First-principles data

Calculations on chalcopyrite AgAlS2 in I-42d with r2SCAN meta-GGA yield a Cv (T = 50 K) of 28.0 J/(mol K), a Cv (T = 100 K) of 50.4 J/(mol K), a Cv (T = 200 K) of 76.8 J/(mol K), a Cv (T = 298 K) of 87.6 J/(mol K), a Cv (T = 600 K) of 96.4 J/(mol K) and a Cv (T = 1000 K) of 98.4 J/(mol K). Calculations on Mo3AsP2 in R32 with r2SCAN meta-GGA yield an αV/3 (300 K) of 5.796 ppm/K, a Grüneisen parameter at 300 K of 1.526, a Cp at 300 K of 132.96 J/(mol K) and a S(298.15 K) of 137.34 J/(mol K). Calculations on MnCo3Ir12 in P4/mmm with r2SCAN meta-GGA yield an energy above hull (E_hull) of 42 meV per atom, an atomization energy per atom of 6.46 eV/atom, a density of states at the Fermi energy of 0.94 per eV per atom, a Sommerfeld parameter γ from the bare DOS at EF of 35.7 mJ/(mol K²), a density ρ of 19.33 g/cm3 and a DFT+SOC formation energy of -0.038 eV/atom. With r2SCAN meta-GGA, we obtain for D019 MoIr3 an energy above hull (E_hull) of 0.0 meV per atom, an atomization energy per atom of 7.11 eV/atom, a density of states at the Fermi energy of 0.53 per eV per atom, a Sommerfeld parameter γ from the bare DOS at EF of 5.04 mJ/(mol K²), a density ρ of 19.42 g/cm3 and a DFT+SOC formation energy of -0.353 eV/atom. With r2SCAN meta-GGA, we obtain for CaFeRhP2 in I-4m2 an energy above hull (E_hull) of 38 meV per atom, an atomization energy per atom of 4.68 eV/atom, a density of states at the Fermi energy of 0.52 per eV per atom, a Sommerfeld parameter γ from the bare DOS at EF of 6.15 mJ/(mol K²) and a density ρ of 5.58 g/cm3. In experiments on unstrained MnSi (P213), the Sommerfeld coefficient is 38 mJ/(mol K²) (early sample of moderate quality, heat capacity). With PBEsol+DMFT, we obtain for B20 manganese monosilicide (MnSi) (under uniaxial strain of +1.5% in the [001] direction, other dimensions fixed) a Sommerfeld coefficient γ of 11.502 mJ/(mol K²). Calculations on K2NiF4-type Sr2FeO4 with r2SCAN meta-GGA yield an energy above hull (E_hull) of 0.0 meV per atom, an atomization energy per atom of 5.33 eV/atom, a density of states at the Fermi energy of 0.11 per eV per atom, a Sommerfeld parameter γ from the bare DOS at EF of 1.82 mJ/(mol K²) and a density ρ of 5.37 g/cm3. With PBEsol+DMFT, we obtain for CsCl-type RhIn in Pm-3m a Sommerfeld coefficient γ of 4.468 mJ/(mol K²). With r2SCAN meta-GGA, we obtain for CaCu9Ge4 in I4/mcm an energy above hull (E_hull) of 0.0 meV per atom, an atomization energy per atom of 3.91 eV/atom, a density of states at the Fermi energy of 0.19 per eV per atom, a Sommerfeld parameter γ from the bare DOS at EF of 6.2 mJ/(mol K²) and a density ρ of 7.60 g/cm3. Calculations on CaHg2 in P6/mmm with r2SCAN meta-GGA yield a Cv (T = 50 K) of 45.6 J/(mol K), a Cv (T = 100 K) of 63.9 J/(mol K), a Cv (T = 200 K) of 71.7 J/(mol K), a Cv (T = 298 K) of 73.5 J/(mol K), a Cv (T = 600 K) of 74.4 J/(mol K) and a Cv (T = 1000 K) of 74.7 J/(mol K). With PBEsol+DMFT, we obtain for TaIrRhIn in I-4m2 a Sommerfeld coefficient γ of 3.816 mJ/(mol K²). Calculations on amorphous Cu58.6Zr41.4 with r2SCAN meta-GGA (remark: a learned potential made the glass) yield a DOS at EF of 0.74 per eV per atom and a bare linear-in-T coefficient of the electronic specific heat of 2.0 ×10⁻⁴ k_B/K per atom. With r2SCAN meta-GGA, we obtain for Sr2MgAu2 in P4/mbm an energy above hull (E_hull) of 49 meV per atom, an atomization energy per atom of 3.09 eV/atom, a density of states at the Fermi energy of 0.54 per eV per atom, a Sommerfeld parameter γ from the bare DOS at EF of 6.35 mJ/(mol K²), a density ρ of 7.01 g/cm3 and a DFT+SOC formation energy of -0.656 eV/atom. With r2SCAN meta-GGA, we obtain for In4Ga3Sn in Pc an atomization energy per atom of 2.61 eV/atom, a density of states at the Fermi energy of 0.42 per eV per atom, a Sommerfeld parameter γ from the bare DOS at EF of 7.84 mJ/(mol K²), a density ρ of 6.84 g/cm3 and a DFT+SOC formation energy of 0.063 eV/atom. With PBEsol+DMFT, we obtain for Pd8TeSe in C2 ((001) biaxial strain, ε∥ = +2%, ε⊥ = 0) a Sommerfeld coefficient γ of 15.86 mJ/(mol K²). Calculations on TiBi4 in Ibam with PBEsol+DMFT yield a Sommerfeld coefficient γ of 8.635 mJ/(mol K²).